Calculated properties

formula; space group; theory; remark; result
Al4 Cu1 Pt2; C2/m; HSEsol; -; "volume of the conventional unit cell 199.3 Å³; number of formula units Z 2"
AlCu; Pmmn; EAM (force field); doubtful: it relaxed to a cell whose proportions differ from the given one's by over 8%; "cell volume 58.09 Å³; number of atoms in the cell 4"